Computed values

| Formula | Space group | Method | Result |
|---|---|---|---|
| I-42d MgGeAs2(110) on F-43m AlAs(110) | - | r2SCAN+rVV10 | interfacial work of separation 1.70 J m-2; d$_{min}$ across the interface 2.41 Å; interface dipole barrier -0.20 eV |
| Zr$_2$Pr$_2$O$_5$S$_2$ | I4/mmm | r²SCAN | theoretical E$_g$ 0.85 eV |